SevenNet-l3i5 (machine-learned potential) gives PtS (space group No. 84) a unit cell volume of 280.8 Å³, a number of formula units Z of 8 and a volume per atom of 17.55 Å³. PET-OMat-S+D3(BJ) (machine-learned potential) predicts that SnZnSe₂ (space group No. 160) has a unit cell volume (hexagonal axes, Z = 3) of 322.3 Å³. HSE06 gives InAlP2 (space group I-42d) a unit cell volume of 365.9 Å³, a number of atoms in the cell of 16 and a volume per atom of 22.87 Å³. LDA predicts that Au₂AgCu₂Sn₂ (space group No. 12) has a unit cell volume (Z = 2) of 241.6 Å³ and a volume per atom of 17.26 Å³. PBEsol predicts that Co₂AuSn (space group No. 123) has a unit cell volume of 56.08 Å³ and a number of atoms in the cell of 4. PBEsol gives ordered Mg₀.₁₂₅Zn₀.₈₇₅O (space group No. 156) a unit cell volume of 188.7 Å³ and a number of atoms in the cell of 16. LDA+U gives FrCsMn2Br6 (space group P-6m2) (remark: not the ground state) a unit cell volume of 301.9 Å³ and a number of atoms in the cell of 10. r²SCAN+rVV10 gives Pb2SbBr (space group R-3m) a unit cell volume (hexagonal axes) of 396.6 Å³ and a number of formula units Z of 3. PBEsol predicts that ZrV4N5 (space group Immm) has a unit cell volume of 184.5 Å³, a number of atoms in the cell of 20 and a volume per atom of 9.224 Å³. Stillinger-Weber (force field) predicts that Cd5STe4 (space group I-4) has a unit cell volume of 639.1 Å³ and a number of formula units Z of 2. r2SCAN gives LaNi2Ge2 (space group I4/mmm) a unit cell volume (Z = 2) of 173.2 Å³ and a volume per atom of 17.32 Å³. PBE gives Fe₃AlB (space group No. 221) a unit cell volume of 55.65 Å³ and a number of formula units Z of 1. PBE predicts that Zn₂SSe (space group No. 115) has a unit cell volume of 87.87 Å³, a number of formula units Z of 1 and a volume per atom of 21.97 Å³. r2SCAN predicts that CrB-type SrSi (space group No. 63) has a unit cell volume of 221.3 Å³ and a number of atoms in the cell of 8. r2SCAN gives Cs2NaInCl6 (space group Fm-3m) a unit cell volume (Z = 4) of 1182 Å³. PBEsol predicts that CsRbGe₂F₆ (space group No. 6) has a unit cell volume of 210.5 Å³, a number of formula units Z of 1 and a volume per atom of 21.05 Å³.